Computed values

Crystal	Space group	Functional	Remark	Result
Ta₅Mn₆Al	Immm, no. 71	r²SCAN	-	unit cell volume (24 atoms) 332.6 Å³
Mn₄Co₈Ga₃Al	R3̄m, no. 166	r²SCAN	-	unit cell volume (hexagonal axes) 558.7 Å³; number of formula units Z 3
hexagonal close-packed thallium	-	vdW-DF-cx	-	conventional cell volume 57.60 Å³; number of atoms in the cell 2
magnesium metavanadate	C2/m, no. 12	PBE0	-	cell volume V (Z = 2) 238.1 Å³; volume per atom 13.23 Å³
cobalt	Fm3̄m, no. 225	r²SCAN	-	cell volume (4 atoms) 43.59 Å³
Ga₆Se₅S	Cm, no. 8	rVV10	doubtful: it relaxed to a cell whose proportions differ from the given one's by over 8%	cell volume (Z = 2) 605.7 Å³; volume per atom 25.24 Å³
ZnMoN₂	R3m, no. 160	r²SCAN	-	unit cell volume (hexagonal axes) 126.0 Å³; number of atoms in the cell 12
HgInAlTe₄	I4̄, no. 82	r²SCAN	-	unit cell volume (Z = 2) 481.5 Å³
Mg₂Sc₂Li	I4/mmm, no. 139	SevenNet-0 (machine-learned potential)	doubtful: it relaxed to a cell whose proportions differ from the given one's by over 8%	cell volume V 222.0 Å³; number of atoms in the cell 10
In₂AlAs₂Sb	Imm2, no. 44	r²SCAN	-	unit cell volume 344.0 Å³; number of formula units Z 2
Aurivillius-phase barium bismuth niobate	-	r²SCAN	-	volume of the conventional unit cell 383.3 Å³; number of atoms in the cell 28
TiGeO₄	Cmmm, no. 65	PET-MAD-S 1.6 (machine-learned potential)	-	cell volume 118.6 Å³; number of atoms in the cell 12; volume per atom 9.883 Å³
NbSiP	P4/nmm	HSE06	-	unit cell volume 89.58 Å³; number of atoms in the cell 6
Y10NiIn3	P63/mmc	PBE	-	cell volume V 803.0 Å³; number of atoms in the cell 28; volume per atom 28.68 Å³
Y3Co13B2	P6/mmm	r²SCAN	-	volume of the conventional unit cell 230.2 Å³; number of formula units Z 1
Sc₃GaC	Pm3̄m, no. 221	r²SCAN	-	unit cell volume (5 atoms) 89.10 Å³
Sr₂IrZn	R3m, no. 160	r²SCAN+rVV10+SOC	-	unit cell volume (hexagonal axes) 384.0 Å³; number of formula units Z 3; volume per atom 32.00 Å³
Cs₂Ba₂AsSb	P4mm, no. 99	PET-OMat-S (machine-learned potential)	-	volume of the conventional unit cell 304.1 Å³; number of formula units Z 1
MoSSe	Cm, no. 8	PET-MAD-S 1.6+D3(BJ) (machine-learned potential)	-	unit cell volume (12 atoms) 231.6 Å³; volume per atom 19.30 Å³
K₄In₄As₃P	P1, no. 1	MACE-MPA-0 (machine-learned potential)	-	unit cell volume 378.9 Å³; number of formula units Z 1
RbLiMg₃O₄	Cm, no. 8	HSE06	-	unit-cell volume (18 atoms) 228.3 Å³
CaAlF₆	Fm3̄m, no. 225	mBEEF	-	unit-cell volume (32 atoms) 536.2 Å³
La₂Pt₃InAl₄	P4̄m2, no. 115	r²SCAN	-	unit cell volume 203.7 Å³; number of formula units Z 1; volume per atom 20.37 Å³
Nb2W4Mo3	P-3m1	r²SCAN	-	unit cell volume 145.9 Å³; number of atoms in the cell 9